With HSE06 hybrid DFT, we obtain for hexagonal AgGeI3 in P6322, No. 182 a computed band gap of 1.99 eV.
Calculations on orthorhombic Rb2Pd(NO2)2Cl2 in Cmce, No. 64 with HSE06 hybrid DFT yield a computed band gap of 3.60 eV.
With WC, we obtain for VMo3N4 in P-6m2 a computed band gap of 0.00 eV.
Calculations on cubic Cs2LiYF6 in Fm-3m, No. 225 with HSE06 hybrid DFT yield a computed band gap of 9.65 eV.
With DFT (PBEsol), we obtain for TiW3Al2C2 in P3m1 a computed band gap of 0.00 eV.
With HSE06 hybrid DFT, we obtain for rhombohedral CsCuZrCl6 in R3m, No. 160 a computed band gap of 3.26 eV.
With r2SCAN meta-GGA, we obtain for MgCdHgTe3 in Imm2 a computed band gap of 1.02 eV.
With r2SCAN meta-GGA, we obtain for monoclinic NaZn(CO3)(OH) in Pc, No. 7 a computed band gap of 4.26 eV.